Calculated properties

DFT-r2SCAN run on cubic FePd7Be8 [Fd-3m] finished: conventional cell volume = 1384 Å³, number of atoms in the cell = 128
PET-OMAD-S+D3(BJ) (machine-learned potential) run on monoclinic LiCa2NTe [C2/m] finished: unit-cell volume = 187.1 Å³, number of atoms in the cell = 10
DFT-r2SCAN run on LuO2 [P-1] finished: unit cell volume = 112.5 Å³, number of atoms in the cell = 9
DFT-PBEsol run on monoclinic Nb3AsP2 [Cc] finished: unit-cell volume = 385.4 Å³, number of atoms in the cell = 24